At the DFT-r2SCAN level, Ca2NCl (R-3m, rhombohedral) shows a m_h* (ab plane) of 4.0 m0 and a m_h* along c of 28 m0.
According to r2SCAN+rVV10, BaAu2Br8 (I422, tetragonal) has a m_h* (ab plane) of 4.0 m0 and a m_h* along c of 2.2 m0.
According to r2SCAN+U, TiF3 (Cmmm, orthorhombic) has a m_h* along c of 7.7 m0, a m_h* along a of 12 m0 and a hole effective mass along b of 14 m0.
At the DFT-r2SCAN level, Ag3F4 (I-42d, tetragonal) shows a m_h* (ab plane) of 2.2 m0 and a m_h* along c of 14 m0.
At the DFT-r2SCAN level, GaAl(BO3)2 (R-3) shows a m_h* (ab plane) of 1.9 m0 and a m_h* along c of 2.6 m0.
At the r2SCAN+rVV10 level, NaAg2InCl6 (R3) shows a m_h* (ab plane) of 4.5 m0 and a m_h* along c of 3.9 m0.
At the r2SCAN+rVV10 level, Cu2TiS3 (P21/m) shows a hole effective mass along b of 0.46 m0, a m_h* at 6° from [101] of 17 m0 and a hole effective mass at 24 degrees from the crystallographic a direction of 36 m0.
According to r2SCAN+rVV10, K3PmDy2S6 (C2/m) has a m_h* along a of 0.65 m0, a hole effective mass along b of 0.65 m0 and a m_h* (⊥ ab plane) of 3.6 m0.
At the r2SCAN+rVV10 level, GeBr2F10 (P21/c, monoclinic) shows a m_h* at 19° from [101] of 8.7 m0 and a m_h* at 4° from [10−1] of 23 m0.
At the DFT-r2SCAN level, Cs2(HF)(HF2)Cl (Fmm2, orthorhombic) shows a hole effective mass along b of 4.0 m0 and a m_h* along a of 11 m0.
According to DFT-r2SCAN, CaGa2S4 (P21/c) has a hole effective mass at 8 degrees from the crystallographic a direction of 1.9 m0 and a hole effective mass at 8° from the c* axis of 2.6 m0.
According to r2SCAN+rVV10, C2H3O7PU (P21/c) has a hole effective mass along b of 21 m0.